{"formula": "Ba3CrO6", "sg": "Cmc21", "xc": "r2SCAN", "bulk over shear modulus": 2.37, "longitudinal sound speed [km/s]": 3.54, "transverse sound speed [km/s]": 1.84, "mean sound speed [km/s]": 2.06, "Debye temperature [K]": 225, "minimum lattice thermal conductivity [W/(m K)]": 0.54}